Computed values

Formula & Symmetry & Method & Hull distance [meV atom⁻¹] & Atomization energy per atom [eV atom⁻¹] & Density of states at the Fermi level [per eV per atom] & Band-structure Sommerfeld coefficient γ$_{band}$ [mJ/(mol K²)] & Volumetric mass density [g/cm³] & Formation enthalpy with spin-orbit coupling [eV atom⁻¹] \\
\hline
Y6NiTe2 & P-62m & r2SCAN+rVV10 & 16 & 4.80 & 0.69 & 14.58 & 5.91 & -0.794 \\